Simulation summary

monoclinic La₄GaPS₂ (P2/m, No. 10), on the lattice of Y4GaPS2 / HSE06 / calculated energy band gap: 0.0 eV
triclinic Zn₁₅PbGe₁₆As₈P₂₄ (P1, No. 1) / r2SCANh / formation energy: -0.2 eV per atom
GaSe (P-6m2), Sb on Se's site, site 2i at 2/3 1/3 0.15 / r2SCAN+rVV10 with HSE06 band edges / zero-phonon transition energy for electron capture by the q = 0 defect: 1.63 eV / d_FC (electron capture, initial charge state 0): 0.25 eV / mean phonon energy ħω for electron capture at q = 0: 19 meV / lower bound on the Huang–Rhys factor S for electron capture in charge state 0: 13.2 / classical activation energy for non-radiative electron capture by a centre of charge 0: 1.92 eV / photoluminescence peak energy for radiative recombination of a conduction-band electron with the defect in charge state 0: 1.38 eV
Cs2KSb2Cl9 (P-3m1) / r2SCAN+rVV10 / hole effective mass m_h* in the (001) plane: 1.8 m₀ / hole effective mass along c: 0.54 m₀
orthorhombic Sr₂SnSb₂ (Cmc2₁, No. 36) / HSE06 / calculated E_g (direct): 0.775 eV
CoGa2O4 (Fd-3m) / r2SCANh / band gap calculated with the r2SCANh hybrid functional: 2.90 eV / r²SCANh direct–fundamental gap difference: 0.26 eV [lab value: optical gap 3.55 eV (spinel, single crystal, ellipsometry)]
monoclinic Cu₂In₂TeS₃ (C2, No. 5) / r2SCAN / electron polaron coupling constant α: 0.131 / conduction-band polaron binding energy: 4.1 meV / m*_pol (electron): 0.076 m₀ / dimensionless Fröhlich hole–phonon coupling constant: 0.398 / binding energy of the hole polaron: 13 meV / average LO phonon energy: 31 meV
hexagonal Ne (P6₃/mmc, No. 194), at 8 GPa / HSE06+BSE / binding energy E_b of the lowest-energy direct exciton: 3.283 eV / lowest optically allowed excitonic transition energy: 12.70 eV / 589 nm refractive index with excitonic contributions included: 1.219 [lab value: Ne (solid, Fm-3m) at ambient pressure: exciton binding energy 4.12 eV (n=1 bulk exciton, J=1/2, gap minus n=1 energy)]
P31c Si3N4(10-10) on F-43m InSb(110) / r2SCAN+rVV10 / ideal work of separation (W_sep): 0.95 J m-2 / shortest interatomic distance across the interface: 2.12 Å / interface dipole barrier: 0.38 eV
ZnO(101̄0)/Nb₃Au interface / r2SCAN with HSE06 band edges (remark: this method failed its lab check) / barrier height Φ_Bn: -0.30 eV / barrier height Φ_Bp: 2.80 eV
La2Au4Zn3Al (P-4m2) / r2SCAN / interband part of Im ε(ω) at a photon energy of 0.5 eV: 103 / interband part of Im ε(ω) at a photon energy of 0.75 eV: 66 / interband part of Im ε(ω) at a photon energy of 1 eV: 43 / interband part of Im ε(ω) at a photon energy of 1.25 eV: 25 / interband part of Im ε(ω) at a photon energy of 1.5 eV: 22 / interband part of Im ε(ω) at a photon energy of 2 eV: 13
tetragonal AgAuF₄ (I4/mcm, No. 140), F interstitial / r2SCAN with HSE06 band edges / zero-phonon line (ZPL) for hole capture at q = -1: 1.52 eV / lattice relaxation energy for hole capture by the -1 charge state: 0.21 eV / vertical emission energy for radiative hole capture by the -1 state: 1.30 eV / emission FWHM at room temperature for hole capture in charge state -1: 0.25 eV
monoclinic Rb₂Hg₃Sn₂S₈ (P2₁/c, No. 14) / r2SCAN+rVV10 / elastic modulus c44: 9.5 GPa / elastic modulus c55: 6.5 GPa / elastic modulus c66: 7.6 GPa / elastic modulus c15: 0.2 GPa / elastic modulus c25: -1.8 GPa / elastic modulus c35: -1.3 GPa
tetragonal BaSr₂Zn₆Al₃ (P4/mmm, No. 123) / r2SCAN / B_0: 44 GPa
InOCl on GeI2 / r2SCAN+rVV10 with HSE06 band edges (remark: this method failed a lab check: barrier for holes) / VBO (bottom layer − the top layer): 2.48 eV
tetragonal Ba₄SnP₄ (P4₂/nmc, No. 137), at 600 K / r2SCAN+rVV10 / frequency at 50% cumulative lattice thermal conductivity for 100 nm grains: 31 1/cm / frequency at 90% cumulative lattice thermal conductivity for 100 nm grains: 79 1/cm